{"compound": "Ti6Ni16Si7", "space_group": "Fm-3m", "method": "DFT (r2SCAN)", "shear modulus μ [GPa]": 116, "elastic modulus (E) [GPa]": 295, "Poisson ratio": 0.27, "ρ [g/cm³]": 6.94, "bulk modulus of elasticity [GPa]": 215, "universal anisotropic index": 0.01}
{"compound": "PtGaAl4", "space_group": "I41/amd", "method": "DFT (r2SCAN)", "shear modulus μ [GPa]": 58.5, "elastic modulus (E) [GPa]": 149, "Poisson ratio": 0.27, "ρ [g/cm³]": 5.87, "bulk modulus of elasticity [GPa]": 108, "universal anisotropic index": 0.48}